First-principles data

Sr2PdTeO6 (I4/m) | DFT-PBE | unit cell volume (20 atoms) 281.9 Å³
tetragonal LaAl$_{4}$ (I4/mmm, no. 139) | PET-MAD-S 1.6 (machine-learned potential) | cell volume 209.9 Å³ | number of atoms in the cell 10
monoclinic WPtS$_{4}$ (P2/m, no. 10) | PBE+D3(BJ) | volume of the unit cell 109.7 Å³ | number of formula units Z 1
triclinic TaAs$_{2}$ (P$\bar{1}$, no. 2) | MACE-MPA-0 (machine-learned potential) | cell volume (6 atoms) 109.4 Å³